{"formula": "K7CaLu2B15O30", "sg": "R32", "xc": "r2SCAN", "electron DOS mass m_de [mₑ]": 0.63, "effective DOS N_c (T = 300 K) [cm⁻³]": 1.3e+19, "splitting between the lowest and second-lowest conduction bands [eV]": 0.93, "effective mass of holes [mₑ]": 4.4, "valence-band density-of-states effective mass [mₑ]": 11, "300 K effective density of valence-band states N_V [cm⁻³]": 9.1e+20}
{"formula": "CsZnPuSe3", "sg": "Cmcm", "xc": "r2SCAN+rVV10", "E_above_hull [meV per atom]": 0.0, "E_coh per atom [eV/atom]": 3.90, "ρ_calc [g/cm^3]": 6.11, "formation energy per atom including spin-orbit coupling [eV/atom]": -1.504}
{"formula": "Cd8Te7Se", "sg": "F-43m", "case": "interstitial Zn", "xc": "r2SCAN+rVV10, against HSE06's band edges", "defect donor level below the conduction band edge [eV]": 0.25, "min(E_T − E_V, E_C − E_T) for the deepest defect level [eV]": 0.25}
{"formula": "amorphous Ge29Ga28Te26Se17", "xc": "r2SCAN+rVV10", "remark": "a learned potential made the glass; its conductivities tend to be high", "Cahill–Pohl κ_min at 300 K [W m-1 K-1]": 0.40, "high-temperature limit of the Cahill-Pohl minimum thermal conductivity [W m-1 K-1]": 0.41, "longitudinal acoustic velocity [km/s]": 3.15, "transverse elastic wave velocity [km/s]": 1.82}
{"formula": "I4/mmm In(101) on F-43m ZnSe(110)", "xc": "r2SCAN+rVV10", "shortest interatomic distance across the interface [Å]": 2.66, "interface dipole barrier [eV]": -0.812}
{"formula": "Sr3Ga2Se6", "sg": "I4/mmm", "xc": "SevenNet-0 (machine-learned potential)", "frequency of the lowest Γ-point optical mode (negative values denote imaginary frequencies) [cm⁻¹]": 19.73}
{"formula": "lead fluoride sulfate", "sg": "C2/c", "case": "O-on-F antisite", "xc": "r2SCAN with HSE06 band edges", "zero-phonon transition energy for electron capture by the q = 0 defect [eV]": 4.10, "lattice relaxation energy for electron capture by the 0 charge state [eV]": 1.20, "average phonon energy for electron capture in charge state 0 [meV]": 51, "lower bound on the HR factor for electron capture at charge 0": 23.4, "classical ΔE_b for nonradiative electron capture at charge 0 [eV]": 1.75, "PL band maximum ħω_max for radiative capture of a CBM electron in charge state 0 [eV]": 2.90}
{"formula": "ScZr3Sn", "sg": "P-1", "xc": "r2SCAN", "shear modulus of elasticity [GPa]": 36.9, "Young's modulus E [GPa]": 97.7, "Poisson ratio": 0.32, "ρ_calc [g/cm^3]": 6.34, "hydrostatic bulk modulus [GPa]": 92.0, "A^U": 0.56}